Within HSE03, FeLa3C3 (Cmcm, #63) (remark: other calculations of this phase find no net moment) is found to have a net moment per formula unit of 1.77 μB. Within DFT-LDA, NaFeHfTe4 (Cm) (remark: another spin order may be lower) is found to have a net moment per formula unit of 1.23 μB. Within r2SCAN meta-GGA, copper molybdate (Cmcm, #63) (remark: other calculations of this phase find no net moment) is found to have a net moment per formula unit of 1.00 μB. Within AK13, Sr2MnSnO6 (I4/m) (remark: other calculations of this phase find no net moment) is found to have a net moment per formula unit of 3.0 μB. Within r2SCAN meta-GGA, Ti5NbGa4 (P4/mmm) is found to have a net moment per formula unit of 0.95 μB. Within r2SCAN meta-GGA, monoclinic aluminum niobate (C2/m, #12) is found to have a net moment per formula unit of 0.00 μB. Within r²SCAN+rVV10, LaRhSe (F-43m) is found to have a net moment per formula unit of 0.00 μB. Within HSEsol, CaCl2-type vanadium dioxide (Pnnm, #58) (remark: another spin order may be lower) is found to have a net moment per formula unit of 1.00 μB. Ti2PdBa6O11 (Immm, #71) was studied in r²SCAN+rVV10, where its net moment per formula unit equals 0.00 μB. Al32Fe15 (P4/mmm, #123) was studied in r2SCAN meta-GGA (remark: the magnetic order is undecided), where its net moment per formula unit equals 1.50 μB. Within r2SCAN meta-GGA, WSi2As4 (R3m, #160) is found to have a net moment per formula unit of 0.00 μB. MoSn2S4Se2 (C2/m) was studied in r²SCAN+rVV10 (remark: another spin order may be lower), where its net moment per formula unit equals 1.97 μB. Within GGA-PBEsol, NdSc3O8 (Cm) (remark: another spin order may be lower) is found to have a net moment per formula unit of 3.0 μB. Within r²SCAN+rVV10, CSb7 (P2/m) is found to have a net moment per formula unit of 0.00 μB. Within HSE06 hybrid DFT, α-silicon nitride is found to have a net moment per formula unit of 0.00 μB. Within r2SCAN meta-GGA, BiCeNTe2 (P4/nmm, #129) is found to have a net moment per formula unit of 0.00 μB. Within r2SCAN meta-GGA, NbRhSb (F-43m) is found to have a net moment per formula unit of 1.0 μB. Within r2SCAN meta-GGA, BaSrCrTaO6 (F-43m) (remark: not the ground state) is found to have a net moment per formula unit of 3.0 μB. Within TM, Ir2FeCr (Pmmm, #47) (remark: doubtful: it relaxed to a cell whose proportions differ from the given one's by over 8%; other calculations of this phase find no net moment) is found to have a net moment per formula unit of 1.99 μB. Within r2SCAN meta-GGA, Gd5Ru2O12 (C2/m) is found to have a net moment per formula unit of 0.00 μB. Within r2SCAN meta-GGA, IrNi3Y3 (R-3, #148) is found to have a net moment per formula unit of 0.00 μB. Within r²SCAN+rVV10, GaDy3S6 (Cmc21, #36) (remark: 4f moments left out) is found to have a net moment per formula unit of 0.00 μB. Cs4Hg3ZnIn4Te12 (C2/c) was studied in r2SCAN meta-GGA, where its net moment per formula unit equals 0.00 μB. Within PBE+U, Eu2WB2 (P42/mnm) (remark: another spin order may be lower) is found to have a net moment per formula unit of 14.43 μB. Hg2CuPt2 (Cmmm, #65) was studied in DFT-LDA, where its net moment per formula unit equals 0.00 μB. K2Au3Si2 (R-3m) was studied in r2SCAN meta-GGA, where its net moment per formula unit equals 0.00 μB. BaBeB4O8 (P63mc) was studied in r2SCAN meta-GGA, where its net moment per formula unit equals 0.00 μB. lithium perrhenate (F-43m, #216) was studied in r2SCAN meta-GGA, where its net moment per formula unit equals 0.00 μB. In4As3Se (Pm-3m, #221) was studied in r²SCAN+rVV10, where its net moment per formula unit equals 0.00 μB. Within r2SCAN meta-GGA, CrTiP (Pnma, #62) is found to have a net moment per formula unit of 0.00 μB. Within HSE06 hybrid DFT, Zn9Mg2GeF24 (C2/m, #12) is found to have a net moment per formula unit of 0.00 μB. CeRu2As2 (I4/mmm) was studied in r²SCAN-L (remark: another spin order may be lower), where its net moment per formula unit equals 0.82 μB.